Calculated properties

When the 193Ir Mössbauer spectrum of Mn6CoIr in Amm2 is calculated with r²SCAN, the Ir IS vs. Ir metal is 1.03 mm/s.
We ran r2SCAN+rVV10 on the 193Ir Mössbauer spectrum of Sr2IrSbN in P4/mmm and found that its Ir IS vs. Ir metal is 1.98 mm/s.
When Ir-193 Mossbauer data on PrIrGe₂ in Immm is calculated with r²SCAN, the Ir IS vs. Ir metal is 0.06 mm/s.
We ran r²SCAN on Ir-193 Mossbauer data on CaRhIr₂B₂ in Cmmm and found that its Ir IS vs. Ir metal is -0.10 mm/s.
When the 193Ir Mössbauer spectrum of C18H15F4IrNO in P-1 is calculated with r2SCAN+rVV10, the Ir IS vs. Ir metal is -0.26 mm/s.
We ran r²SCAN on Ir-193 Mossbauer data on Zr₃NiIr₂Ga₂Al in Amm2 and found that its Ir IS vs. Ir metal is 1.76 mm/s.
When Ir-193 Mossbauer data on Sc₄Ir₂Cu₃ in P3̄m1 is calculated with r²SCAN, the Ir IS vs. Ir metal is 2.32 mm/s.
When Ir-193 Mossbauer data on Ca₂AgIrO₆ in P1 is calculated with r²SCAN, the Ir IS vs. Ir metal is 0.91 mm/s.
When the 193Ir Mössbauer spectrum of Y2IrAg in Fm-3m is calculated with r²SCAN, the Ir IS vs. Ir metal is 1.79 mm/s and the QS(Ir) is 0.00 mm/s.
When the 193Ir Mössbauer spectrum of Y2NiIr3 in R-3m is calculated with r²SCAN, the Ir IS vs. Ir metal is 1.20 mm/s.
We ran r²SCAN on Ir-193 Mossbauer data on Ca₄IrZn in C2/c and found that its Ir IS vs. Ir metal is 1.74 mm/s.
We ran r²SCAN on Ir-193 Mossbauer data on RhIrPt₂ in I4̄m2 and found that its Ir IS vs. Ir metal is -0.28 mm/s.
We ran r²SCAN on Ir-193 Mossbauer data on HgIr₂S₄ in Fd3̄m and found that its Ir IS vs. Ir metal is -0.51 mm/s.
When the 193Ir Mössbauer spectrum of TaRhIrGa in I-4m2 is calculated with r²SCAN, the Ir IS vs. Ir metal is 0.27 mm/s.
We ran r²SCAN on Ir-193 Mossbauer data on Y₃Ir₂PtSn₃ in P6̄2m and found that its Ir IS vs. Ir metal is 0.69 mm/s.
We ran r²SCAN on Ir-193 Mossbauer data on YIr₃Si₂ in P6/mmm and found that its Ir IS vs. Ir metal is -0.13 mm/s.
We ran r²SCAN on Ir-193 Mossbauer data on Mg₂IrSn in P6₃/mmc and found that its Ir IS vs. Ir metal is 0.03 mm/s.
When Ir-193 Mossbauer data on ScIr₂SiB in I4mm is calculated with r²SCAN, the Ir IS vs. Ir metal is 0.23 mm/s.
We ran r²SCAN on Ir-193 Mossbauer data on Ni₂IrZn in Cm and found that its Ir IS vs. Ir metal is 0.62 mm/s.
We ran r²SCAN on Ir-193 Mossbauer data on Y₂IrGe₂ in C2/m and found that its Ir IS vs. Ir metal is 0.47 mm/s.
We ran r²SCAN on the 193Ir Mössbauer spectrum of LaHfTaIr2 in I-4m2 and found that its Ir IS vs. Ir metal is 2.61 mm/s.